According to DFT (r2SCAN), MgNi2Al (Fm-3m) has a cell volume (16 atoms) of 200.3 Å³.
At the hybrid DFT (HSE06) level, Hf4N3 (C2/m) shows a cell volume (Z = 2) of 184.9 Å³ and a volume per atom of 13.20 Å³.
According to DFT-PBEsol, Ga2Ru (P4/mmm) has a cell volume of 49.75 Å³ and a number of formula units Z of 1.
At the hybrid DFT (HSE06) level, Ge<sub>3</sub>AsP (C2/m) shows a cell volume (20 atoms) of 489.6 Å³ and a volume per atom of 24.48 Å³.
At the r2SCAN+rVV10 level, SiB<sub>2</sub>O<sub>5</sub> (P2<sub>1</sub>) shows a cell volume of 181.9 Å³ and a number of atoms in the cell of 16.
At the r2SCAN+rVV10 level, Sr4Cd2As2Se3 (P-3m1) shows a cell volume of 619.5 Å³ and a number of atoms in the cell of 22.
At the DFT (r2SCAN) level, BaPt<sub>2</sub>P<sub>3</sub> (P2<sub>1</sub>/c) shows a cell volume (24 atoms) of 543.6 Å³ and a volume per atom of 22.65 Å³.
At the r2SCAN+rVV10 level, Sr<sub>2</sub>PH (R-3m) shows a cell volume (hexagonal axes) of 311.8 Å³, a number of formula units Z of 3 and a volume per atom of 25.98 Å³.